[HISS] Cd4SSe2Te (space group R3m): unit cell volume (hexagonal axes, 24 atoms) = 697.4 Å³, volume per atom = 29.06 Å³
[r²SCAN] Ca4SiO6 (space group R-3c): unit-cell volume (hexagonal axes) = 783.4 Å³, number of formula units Z = 6
[r²SCAN] Rb3Ag3Sb2 (space group R-3m): unit cell volume (hexagonal axes) = 815.6 Å³, number of formula units Z = 3, volume per atom = 33.98 Å³
[PET-OMAD-S (machine-learned potential)] HfSnTe4 (space group I-4): cell volume V = 429.4 Å³, number of formula units Z = 2